Simulation summary

KY2MnO5 (Immm) was studied in HSE06, where its unit-cell volume (18 atoms) equals 240.9 Å³. Ba2 Cu2 Se3 (C2) was studied in r²SCAN, where its unit-cell volume (112 atoms) equals 3443 Å³. Ag1 Ca6 Pd3 (P2<sub>1</sub>/m) was studied in r²SCAN, where its unit-cell volume (Z = 2) equals 558.6 Å³ and its volume per atom equals 27.93 Å³. SrCa2SnSe4 (P2/m) was studied in r²SCAN+rVV10, where its unit-cell volume (Z = 1) equals 219.4 Å³. C2 Ca1 O6 Tl2 (P-6m2) was studied in optB86b-vdW, where its unit-cell volume equals 214.4 Å³, its number of atoms in the cell equals 11 and its volume per atom equals 19.49 Å³. O6 Sc2 Sr1 Ti1 (R32) was studied in r²SCAN, where its unit-cell volume (hexagonal axes, 30 atoms) equals 380.5 Å³. Mg1 O3 Zn2 (Immm) was studied in rigid-ion Morse (force field), where its unit-cell volume (Z = 2) equals 110.5 Å³. Ga2 Ni1 U1 (Cmcm) was studied in r²SCAN, where its unit-cell volume (Z = 4) equals 275.5 Å³. Ag1 Hf2 N1 (P6<sub>3</sub>/mmc) was studied in r²SCAN, where its unit-cell volume equals 128.5 Å³ and its number of formula units Z equals 2. Within LDA, Mg2ZnCd2O5 (Imm2) is found to have a unit-cell volume of 263.3 Å³ and a number of atoms in the cell of 20. Within MACE-MPA-0 (machine-learned potential), Ge3 O1 Ti5 (P6<sub>3</sub>/mcm) is found to have a unit-cell volume (18 atoms) of 260.3 Å³. Within r²SCAN, In1 N3 Ti3 (P4/mmm) is found to have a unit-cell volume (7 atoms) of 90.72 Å³ and a volume per atom of 12.96 Å³. Within r²SCAN, Pb1 S6 Sn5 (C2/m) is found to have a unit-cell volume of 597.3 Å³ and a number of atoms in the cell of 24. Within r²SCAN, RuAl3 (P63/mmc) is found to have a unit-cell volume of 121.9 Å³ and a number of formula units Z of 2. Within PET-OMat-S (machine-learned potential), B2 CaPd is found to have a unit-cell volume of 44.38 Å³ and a number of atoms in the cell of 2. Within r²SCAN, Ag4Au5Pd (P2/m) is found to have a unit-cell volume (10 atoms) of 171.0 Å³ and a volume per atom of 17.10 Å³.